First-principles data

crystal	space group	case	method	remark	result
Ag2CdGeTeSe3	Cm	-	r²SCAN+rVV10 shifted to the HSE06 gap	-	n$_∞$ 2.97; high-frequency dielectric constant 8.79; optical constant n at 589 nm 3.15; Δn (long-wavelength limit) 0.109; birefringence Δn at 589 nm 0.765; energy at which direct absorption first reaches 1 per micrometre 0.75 eV
AlSnSe2	I4/mcm	holes	HSE06 with spin–orbit coupling	-	Seebeck coefficient S at T = 900 K and doping concentration 1e+18 cm⁻³ -5 μV K⁻¹; Seebeck coefficient S at T = 900 K and doping concentration 1e+19 cm⁻³ -5 μV K⁻¹; Seebeck coefficient S at T = 900 K and doping concentration 1e+20 cm⁻³ -5 μV K⁻¹; Seebeck coefficient S at T = 900 K and doping concentration 1e+21 cm⁻³ -8 μV K⁻¹
Zn$_5$STe$_4$	R3m	applied [11$\bar{2}$0]–[0001] shear of +3.38%	LDA	-	strain energy per atom 2.169 meV atom⁻¹; shearing stress (τ) 0.804 GPa
CoGdTeO$_6$	P$\bar{3}$1c	-	r²SCAN+U	-	electron occupation of the 5s subshell per tellurium atom 0.7; VBM-referenced center of mass of the occupied Te 5s partial DOS -9.42 eV; electron occupation of the 5p subshell per tellurium atom 1.2; VBM-referenced center of mass of the occupied Te 5p partial DOS -5.59 eV; electron occupation of the 2p subshell per oxygen atom 5.0; VBM-referenced center of mass of the occupied O 2p partial DOS -2.78 eV
Dy$_2$Na$_2$B$_2$TeO$_{10}$	P2$_1$/c	-	r2SCAN	-	B/G ratio 2.27; longitudinal wave velocity 5.61 km/s; transverse sound velocity 2.96 km/s; mean sound velocity v$_m$ 3.31 km/s; Debye temperature 429 K; minimal lattice thermal conductivity (k$_{min}$) 1.2 W/(m·K)
Sc$_5$MgN$_6$	C2/m	-	r2SCAN	-	zz component of the Mg electric-field-gradient tensor in its principal axis system 0.10 ×10²¹ V/m²; asymmetry parameter η of the Mg EFG tensor 0.43; unsigned quadrupole coupling constant (QCC) of Mg 0.484 MHz; highest Mg NQR frequency 0.140 MHz
SnCuSbSe$_3$	P2$_1$/m	-	r²SCAN with spin–orbit coupling	The undoped crystal's own electrons and holes change the coefficient by 10 μV/K or more up to 10¹⁹ per cm³ at 600 K and up to 10²⁰ at 900 K, and the second set's often at heavier doping and lower temperature too. Those values, of which some even have their sign reversed, hang on the gap, and on giving electrons and holes the same relaxation time. r2SCAN usually makes a gap too narrow. HSE06 gives these bands a gap of 0.66 eV	electrical conductivity divided by relaxation time (undoped, third-best conducting axis, 300 K) 0.00051 ×10¹⁸ per Ω m s; electrical conductivity divided by relaxation time (undoped, third-best conducting axis, 600 K) 0.086 ×10¹⁸ per Ω m s; electrical conductivity divided by relaxation time (undoped, third-best conducting axis, 900 K) 0.61 ×10¹⁸ per Ω m s
AgIn4	C2/m	-	HSE06	-	atomic volume 24.3 Å³ per atom
NbAlCl$_8$	P4$_1$	-	r²SCAN+rVV10	-	shear modulus 4 GPa; elastic modulus 11 GPa
Mg$_2$Ge$_2$PAs$_3$	C2	-	SCAN+rVV10	-	calculated maximum gap around the Fermi energy 1.301 eV; calculated E$_{LUMO}$ − E$_{HOMO}$ 1.301 eV
Ni$_3$TeO$_6$	R3	-	rev-vdW-DF2	-	net magnetization 0.20 μB per atom
Tl$_4$ICl$_3$	Cmmm	-	r²SCAN+rVV10	-	electron effective mass 0.37 m_0